{"formula": "MnCo", "sg": "Pm-3m", "xc": "DFT (PBEsol)", "unit cell volume (2 atoms) [Å³]": 22.16}
{"formula": "BiSc₃Se₆", "sg": "Pm", "xc": "DFT (LDA)", "unit cell volume [Å³]": 239.1, "number of atoms in the cell": 10}
{"formula": "BaCsSb", "sg": "P6₃/mmc", "xc": "DFT (r2SCAN)", "unit cell volume [Å³]": 255.2, "number of atoms in the cell": 6}
{"formula": "Li2AcIn", "sg": "Fm-3m", "xc": "r2SCAN+rVV10", "unit cell volume (Z = 4) [Å³]": 390.6}